Computed values

compound & space group & functional & remark & magnetic moment [μB per formula unit] \\
\hline
UPdSn intermetallic & P6$_3$/mmc & r2SCAN meta-GGA & other calculations of this phase find no net moment & 3.01 \\
LiBSe$_2$O$_8$ & P$\bar{4}$ & r2SCAN meta-GGA & - & 0.00 \\
VAsF & Cmmm & HSE06 hybrid DFT & not the ground state & 2.32 \\
V2TiWS8 & Pmm2 & r2SCAN meta-GGA & another spin order may be lower & 1.72 \\
lanthanum silver antimonide (LaAg$_3$Sb$_2$) & Pmma & r²SCAN+rVV10 & - & 0.00 \\
magnesium manganese indium telluride (MgMnInTe$_3$) & P3m1 & r²SCAN+rVV10 & - & 0.00 \\
PbSO$_4$ & P$\bar{3}$m1 & GGA-PBE & - & 0.00 \\
Ru$_2$ZnSn intermetallic & Fm$\bar{3}$m & r2SCAN meta-GGA & - & 0.43 \\
Nd2Ni12P7 & P-6 & r2SCAN meta-GGA & 4f moments left out & 0.00 \\
CuGaCrO4 & Imma & r²SCAN+U & - & 0.00 \\
titanium tin oxide (TiSnO$_4$) & Pc & r²SCAN+rVV10 & - & 0.00 \\
Th$_3$Ga$_4$ intermetallic & Immm & GGA-PBE & - & 0.00 \\
half-Heusler MgPdSb & F$\bar{4}$3m & GGA-PBEsol & - & 0.00 \\
vanadium sulfide (VS$_2$) & Fmm2 & LDA (VWN) & - & 0.00 \\
TlScO2 & R-3m & r2SCAN meta-GGA & - & 0.00 \\
thallium silver gold chloride (Tl$_2$AgAuCl$_4$) & Fmmm & r2SCAN meta-GGA & - & 0.00 \\